Computed values

Task: estimate the r²SCAN+rVV10 result for ordered Mn₂In₀.₅Al₀.₅ [Cmmm].
Answer: conventional cell volume (12 atoms) 149.8 Å³ and volume per atom 12.48 Å³

Task: estimate the r2SCAN meta-GGA result for UFeB2 [Pnma].
Answer: volume of the conventional unit cell 178.7 Å³, number of formula units Z 4 and volume per atom 11.17 Å³

Q: What does r²SCAN+rVV10 give for S₅TaY₂ [P1̄]?
A: The volume of the unit cell is 1496 Å³ and the number of formula units Z is 8.

Q: What does r2SCAN meta-GGA give for Mn2Cu3Be3 [I4/mmm]?
A: The unit cell volume (32 atoms) is 350.1 Å³.

Q: What does r²SCAN+D3(BJ) give for ReS₃TeV [P3m1]?
A: The unit cell volume (Z = 1) is 118.1 Å³ and the volume per atom is 19.68 Å³.

Task: estimate the HSE06 hybrid DFT result for BaCu₂Se₂SiTe₂ [C2].
Answer: unit cell volume 445.2 Å³, number of atoms in the cell 16 and volume per atom 27.83 Å³

Task: estimate the HSE06 hybrid DFT result for BiLaTeY [Cm].
Answer: cell volume 260.3 Å³ and number of atoms in the cell 8

Q: What does r2SCAN meta-GGA give for Li₂RbSb [Fm3̄m]?
A: The volume of the conventional unit cell (Z = 4) is 407.4 Å³ and the volume per atom is 25.46 Å³.

Task: estimate the r2SCAN meta-GGA result for SnZr [Cmcm].
Answer: unit cell volume 185.0 Å³, number of atoms in the cell 8 and volume per atom 23.13 Å³

Q: What does PET-OMAD-S (machine-learned potential) give for ordered CuIn₀.₅Ga₀.₅S₂ [I4̄2m]?
A: The unit cell volume (16 atoms) is 311.3 Å³ and the volume per atom is 19.46 Å³.

Q: What does r²SCAN+rVV10 give for Na₂S₄SnZn [Pc]?
A: The unit cell volume (16 atoms) is 389.0 Å³ and the volume per atom is 24.31 Å³.

Q: What does r²SCAN+rVV10 give for ClI₅Mg₃ [P31m]?
A: The volume of the unit cell is 295.5 Å³ and the number of formula units Z is 1.